First-principles data

At the r2SCAN+rVV10 level, Pca21 HfO2(110) on Ia-3 Dy2O3(110) shows an interface separation energy of 3.33 J m⁻², a shortest nearest-neighbor distance across the interface of 2.05 Å and an interface dipole of 1.98 eV. According to r²SCAN, monoclinic Tl3Al7S12 (P2_1, No. 4) has a bulk elastic modulus of 25 GPa. At the PET-OMAD-S (machine-learned potential) level, orthorhombic Y2InAl (Amm2, No. 38) shows a lowest optical-branch frequency at the BZ center (negative for an imaginary mode) of 95.47 cm^-1. At the r2SCAN+rVV10 level, glassy Si0.88Zr0.12O0.412N1.059 (remark: a learned potential made the glass) shows an average Born dynamical charge of nitrogen of -2.46 e, an average Born dynamical charge of oxygen of -2.09 e, an average Born dynamical charge of silicon of 3.32 e and an average Born dynamical charge of zirconium of 4.52 e.